Simulation summary

| Formula | Symmetry | Theory | Remark | Result | experiment |
|---|---|---|---|---|---|
| HfZrNi2 | #51 | r2SCAN | - | density ρ 9.88 g/cm³; decomposition energy ΔE_d (compound minus competing phases) 0 meV/atom; cohesive energy 5.82 eV per atom; electronic density of states at the Fermi level N(E_F) 0.52 per eV per atom | - |
| Fe6Co | #166 | r2SCAN | - | density ρ 8.10 g/cm³ | - |
| NbNSe | #59 | r2SCAN+rVV10 | - | density ρ 5.54 g/cm³; decomposition energy ΔE_d (compound minus competing phases) 113 meV/atom; cohesive energy 5.73 eV per atom | - |
| HfLuSiOxNy glass (Hf:Lu:Si = 50:39:11, O:N = 87:13) | - | r2SCAN+rVV10 | a learned potential made the glass | density ρ 8.92 g/cm³ | - |
| NaLaAl4Si4 | C2/m | r2SCAN | - | density ρ 2.95 g/cm³; decomposition energy ΔE_d (compound minus competing phases) 10 meV/atom; cohesive energy 4.08 eV per atom; electronic density of states at the Fermi level N(E_F) 0.07 per eV per atom | - |
| IrRh3P4S4 | R3 | HSE06 | - | density ρ 7.005 g/cm³; mean nearest-neighbour distance 2.211 Å; lattice constant a 7.963 Å; c-axis lattice parameter 9.752 Å; average distance from Ir to its 6 nearest neighbors 2.362 Å; average distance from Rh to its 6 nearest neighbors 2.365 Å | - |
| monazite-type CaSeO4 | - | r2SCAN+rVV10 | - | density ρ 3.94 g/cm³; decomposition energy ΔE_d (compound minus competing phases) 14 meV/atom; cohesive energy 4.58 eV per atom | CaSeO4 (tetragonal, I41/a): density 3.93 g/cm³ |
| Hf4NbN5 | #87 | r2SCAN | - | density ρ 12.72 g/cm³; decomposition energy ΔE_d (compound minus competing phases) 47 meV/atom; cohesive energy 7.34 eV per atom; electronic density of states at the Fermi level N(E_F) 0.22 per eV per atom | - |